formula  space group  functional  static permittivity, as AMSET was given it  polar phonon's effective energy [meV]
Au3AsS3  P-43m  phonons at Γ and the response to a field (r²SCAN+rVV10)  5.5  24